First-principles data

formula & symmetry & method & result \\
\hline
Mg₂Se₃TeZn₂ & No. 5 & PBE0 & volume of the conventional unit cell 419.7 Å³; number of atoms in the cell 16 \\
sodium silver copper iodide (NaAg₂CuI₄) & No. 111 & PBE & conventional cell volume 288.0 Å³; number of atoms in the cell 8 \\
strontium cadmium chloride (SrCd₂Cl₆) & No. 60 & r²SCAN & cell volume V 936.4 Å³; number of atoms in the cell 36 \\
GeO₄Sn & No. 9 & r2SCAN+D3(BJ) & unit cell volume 434.4 Å³; number of atoms in the cell 24 \\
PbSe (lead monoselenide) & No. 166 & r²SCAN & cell volume V (hexagonal axes, 6 atoms) 176.9 Å³ \\
CaMgSiS4 & Pnma & r²SCAN & unit cell volume (Z = 4) 632.8 Å³ \\
sodium scandium ruthenium iodide (NaSc₆RuI₁₂) & No. 148 & r2SCAN+rVV10 & unit-cell volume (hexagonal axes) 1988 Å³; number of atoms in the cell 60; volume per atom 33.13 Å³ \\
Li3N & Pm-3m & LDA & unit cell volume (Z = 1) 56.18 Å³; volume per atom 14.04 Å³ \\
NpF₃ (neptunium(III) fluoride) & No. 194 & PBEsol & cell volume V 103.7 Å³; number of atoms in the cell 8 \\
ZrZn2Al & P4/mmm & PBE & unit cell volume (Z = 1) 67.57 Å³ \\
ScSi₂ (scandium disilicide) & No. 63 & LDA & volume of the conventional unit cell (Z = 4) 190.7 Å³ \\
LiCoNbS4 & P3m1 & r²SCAN & volume of the conventional unit cell (7 atoms) 116.7 Å³; volume per atom 16.67 Å³ \\
SrBr₂ (strontium dibromide) & No. 141 & r²SCAN & volume of the conventional unit cell (Z = 4) 512.9 Å³ \\
hafnium zirconium carbide (Hf₂ZrC₃) & No. 164 & PBE & volume of the conventional unit cell (Z = 1) 76.28 Å³ \\
thallium nickel fluoride (Tl₇Ni₂F₁₁) & No. 65 & r2SCAN+U & unit-cell volume (40 atoms) 737.6 Å³ \\
CrCl₂·2H₂O & No. 12 & r2SCAN+rVV10 & unit cell volume (Z = 2) 223.2 Å³ \\
SSe₃Sn₇Te₃ & No. 8 & r²SCAN & unit cell volume 833.6 Å³; number of formula units Z 2 \\
Y8O5N & C222 & r²SCAN & volume of the unit cell 461.0 Å³; number of atoms in the cell 28 \\
PtS2 & Pnnm & PBEsol & volume of the unit cell (6 atoms) 105.1 Å³ \\
RbBrF2 & R-3m & SCAN & cell volume V (hexagonal axes) 313.0 Å³; number of atoms in the cell 12 \\
magnesium zinc oxide (MgZn₂O₃) & No. 44 & PBEsol & unit cell volume (Z = 2) 141.6 Å³ \\
LaYInZn & F-43m & SCAN+rVV10 & cell volume 424.4 Å³; number of atoms in the cell 16; volume per atom 26.52 Å³ \\
Y₄Pd₁₂In intermetallic & No. 229 & r²SCAN & cell volume V (Z = 2) 612.7 Å³ \\
Ca3SeC3 & P-6m2 & r²SCAN & unit cell volume (Z = 1) 132.9 Å³ \\